Simulation summary

At the r2SCAN level, TbRhIn5 in No. 123 shows a B_0 of 80 GPa.

According to r2SCAN, V2P3 in C2/m has a B_0 of 158 GPa.

At the r2SCAN+U level, Mn2TaSe6 in C2/m shows a B_0 of 27 GPa.

Experiment gives SrCl2 (Fm-3m) a bulk modulus of 33.5 GPa (fluorite, 300 K, adiabatic, from single-crystal constants, pulse ultrasonic elastic constants). According to revPBE, fluorite-type SrCl2 in No. 225 has a B_0 of 29 GPa.

According to MACE-MPA-0 (machine-learned potential), MgGeAsP in No. 24 has a B_0 of 64 GPa.

According to r2SCAN, Zr3Ti2Ga3 in No. 193 has a B_0 of 118 GPa.

At the MACE-MPA-0 (machine-learned potential) level, Ba2SrMg in No. 216 shows a B_0 of 11 GPa.

At the PET-OMat-S (machine-learned potential) level, ordered Mg0.375Hg0.625S0.875Se0.125 in No. 156 shows a B_0 of 50 GPa.

At the r2SCAN level, NiZn5 in P-62m shows a B_0 of 120 GPa.

According to r2SCAN, KBePO4 in No. 33 has a B_0 of 62 GPa.

According to MACE-MPA-0 (machine-learned potential), Zr3TiN in Pm-3m has a B_0 of 124 GPa.

According to r2SCAN+rVV10, Y6GaTe2S3 in No. 12 has a B_0 of 77 GPa.

At the r2SCAN+U level, weberite-type Ba2U2O7 shows a B_0 of 112 GPa.

According to r2SCAN, SrCuAg in No. 187 has a B_0 of 47 GPa.

At the r2SCAN level, GaTiTaO6 in No. 102 shows a B_0 of 236 GPa.

At the PBEsol level, YCu2Si2 in No. 139 shows a B_0 of 127 GPa.

Experiment gives AgInTe2 (chalcopyrite, I-42d) a bulk modulus of 29.6 GPa. According to r2SCAN+rVV10, AgInTe2 in No. 160 has a B_0 of 42 GPa.

According to r2SCAN, NbAlB3 in No. 63 has a B_0 of 231 GPa.

According to r2SCAN, Ba2CuTeO6 in No. 139 has a B_0 of 119 GPa.

According to EAM (force field), TiPdAl in No. 194 has a B_0 of 93 GPa.

According to SevenNet-l3i5 (machine-learned potential), ScAl4P5 in No. 82 has a B_0 of 83 GPa.

At the r2SCAN level, TiMoPd6 in No. 25 shows a B_0 of 210 GPa.

At the HISS level, Zr6CSb in No. 148 shows a B_0 of 123 GPa.

At the r2SCAN level, La2MgCSb in No. 123 shows a B_0 of 71 GPa.

According to r2SCAN+rVV10, ordered CdTe0.25Se0.75 in No. 215 has a B_0 of 51 GPa.

According to r2SCAN+D4, As2Te2S in R-3m has a B_0 of 35 GPa.

At the r2SCAN+rVV10 level, Pd2PtAs6 in P21/c shows a B_0 of 138 GPa.

According to r2SCAN, Sr3SnS4 in No. 47 has a B_0 of 54 GPa.

At the r2SCAN level, Sr3LaAg4 in P4/mmm shows a B_0 of 35 GPa.

According to r2SCAN, Co3FeS8 in No. 148 has a B_0 of 124 GPa.

According to r2SCAN, Fe3Pt13 in No. 38 has a B_0 of 245 GPa.

At the PBEsol level, YCuGa in No. 12 (lattice fixed to that of YAgGa) shows a B_0 of 54 GPa.